DFT results

Task: estimate the r2SCAN+rVV10 result for CdSn2S3 [Imm2, orthorhombic].
Answer: effective hole mass parallel to a 0.44 m_0, hole effective mass along the c axis 0.46 m_0 and hole effective mass along [010] 1.7 m_0

Q: What does r²SCAN give for AgInAs2O7 [C2/c, monoclinic]?
A: The hole effective mass at 9° from the normal to the bc plane is 7.3 m_0, the hole effective mass along [010] is 7.9 m_0 and the hole band mass in a direction inclined at 9° to [001] is 25 m_0.

Q: What does r2SCAN+rVV10 give for TlHgO [C2/m, monoclinic]?
A: The hole effective mass at 19° from the normal to the bc plane is 0.51 m_0, the hole effective mass along [010] is 0.89 m_0 and the hole band mass in a direction inclined at 19° to [001] is 2.2 m_0.

Q: What does r2SCAN+rVV10 give for Cs2KTl3Cl6 [C2/m, monoclinic]?
A: The hole effective mass along [010] is 1.1 m_0 and the hole effective mass along the c axis is 2.1 m_0.

Q: What does r2SCAN+rVV10 give for (NH3OH)3PO4 [R3c, rhombohedral]?
A: The in-plane (ab) hole effective mass is 9.6 m_0 and the hole effective mass along the c axis is 5.9 m_0.

Q: What does r2SCAN+rVV10 give for TlAmBr3 [Cmcm, orthorhombic]?
A: The effective hole mass parallel to a is 2.6 m_0 and the hole effective mass along the c axis is 4.3 m_0.

Task: estimate the r2SCAN+rVV10 result for RbAg2AsSe4 [I222, orthorhombic].
Answer: hole effective mass along [010] 0.34 m_0, effective hole mass parallel to a 0.36 m_0 and hole effective mass along the c axis 0.56 m_0

Q: What does r²SCAN give for BeAlH5 [C2/c, monoclinic]?
A: The hole effective mass at 8° from the normal to the bc plane is 0.67 m_0, the hole band mass in a direction inclined at 8° to [001] is 1.2 m_0 and the hole effective mass along [010] is 3.7 m_0.